DFT results

MS-B86bl predicts that V2CrCu (P4/mmm) has a cell volume (4 atoms) of 49.42 Å³. r²SCAN+rVV10 predicts that In4Se5S (C2/m) has a cell volume of 502.4 Å³, a number of formula units Z of 2 and a volume per atom of 25.12 Å³. r²SCAN predicts that Ba2Sm2Fe4O11 (P4/mmm) has a volume of the unit cell (19 atoms) of 240.0 Å³. r²SCAN+rVV10 predicts that Tl2MnU2Se6 (C2/m) has a unit-cell volume of 658.0 Å³, a number of atoms in the cell of 22 and a volume per atom of 29.91 Å³. PBEsol gives RuNiSi2 (P21) a unit cell volume (8 atoms) of 96.09 Å³. PBEsol predicts that AlSi2O6 (C222) has a unit cell volume of 271.6 Å³, a number of formula units Z of 2 and a volume per atom of 15.09 Å³. PBEsol gives Si4GeCSn2 (Pm) a unit cell volume (Z = 1) of 166.5 Å³. LDA gives cubic ZrOS a cell volume (Z = 4) of 179.8 Å³. PBEsol predicts that YAu5Al2 (I4/mmm) has a unit-cell volume (Z = 2) of 281.4 Å³ and a volume per atom of 17.59 Å³. r²SCAN+SOC gives V3Zn6Al2Ga (C2/m) a cell volume (Z = 2) of 329.1 Å³. PBEsol predicts that EuPd5 (P6/mmm) has a conventional cell volume of 106.0 Å³ and a number of formula units Z of 1. WC gives B2 TiAu (Pm-3m) a cell volume (2 atoms) of 33.56 Å³. r²SCAN gives Sc2ZrRh5Ge2 (P4/mbm) a cell volume V of 325.4 Å³ and a number of atoms in the cell of 20. MACE-MPA-0+D3(BJ) (machine-learned potential) gives KLaSn2O6 (P4/mmm) a cell volume of 135.7 Å³, a number of formula units Z of 1 and a volume per atom of 13.57 Å³. PBEsol gives Hf3ZrMn8 (P3m1) a unit cell volume of 163.0 Å³ and a number of formula units Z of 1. r²SCAN gives NaHF(BF4) (Cc) a volume of the conventional unit cell of 374.1 Å³ and a number of formula units Z of 4. r²SCAN predicts that Tl2BeCl4 (Pnma) has a cell volume V (28 atoms) of 744.8 Å³ and a volume per atom of 26.60 Å³. PBEsol gives Al3Sn (I4/mmm) a unit cell volume (Z = 2) of 152.4 Å³. r²SCAN gives GaGeSiAs (R3m) a unit cell volume (hexagonal axes) of 264.0 Å³, a number of atoms in the cell of 12 and a volume per atom of 22.00 Å³. PET-OMAD-S (machine-learned potential) predicts that CdGa4Bi4S (R3m) has a unit-cell volume (hexagonal axes, 30 atoms) of 908.2 Å³. PBEsol gives Mg2BeSe3 (Cc) a volume of the conventional unit cell (24 atoms) of 543.5 Å³ and a volume per atom of 22.65 Å³. r²SCAN+D4 predicts that Se4O8 (I-4) has a unit cell volume of 493.9 Å³, a number of atoms in the cell of 24 and a volume per atom of 20.58 Å³. PBE+D3 gives MgO (Fm-3m) (remark: doubtful) a unit cell volume (Z = 4) of 74.64 Å³. r²SCAN+rVV10 predicts that GaAlN2 (I-42d) has a volume of the unit cell (16 atoms) of 173.4 Å³ and a volume per atom of 10.84 Å³. r²SCAN+rVV10 gives NHF6 (P3m1) a unit cell volume of 99.92 Å³, a number of atoms in the cell of 8 and a volume per atom of 12.49 Å³. PBE predicts that Cd5S4Te (I-4m2) has a volume of the conventional unit cell of 558.6 Å³ and a number of formula units Z of 2. PBE gives GeBiSbS4 (I-4m2) a unit cell volume (Z = 2) of 338.5 Å³. PET-OMat-S (machine-learned potential) predicts that trirutile MnSb2O6 (remark: not the ground state) has a unit cell volume of 219.3 Å³ and a number of formula units Z of 2. LAK gives Ru6GaGe (P-6m2) a unit cell volume (8 atoms) of 114.7 Å³ and a volume per atom of 14.34 Å³. PBEsol predicts that CrAl (Fd-3m) has a unit-cell volume of 202.6 Å³ and a number of atoms in the cell of 16. r²SCAN+rVV10 predicts that Os2As2TeSe (P21) has a conventional cell volume of 227.6 Å³ and a number of formula units Z of 2. r²SCAN predicts that CoGa2 (P4/mmm) has a unit-cell volume (3 atoms) of 43.83 Å³.